First-principles data

Within MACE-MPA-0 (machine-learned potential), Pt2Cu5Fe (space group No. 139) (remark: not the ground state; doubtful: the cell and its end members may not have kept one structure) is found to have a mixing enthalpy with respect to Pm-3m Fe3Pt and Pm-3m Cu3Pt of 44.35 meV/atom.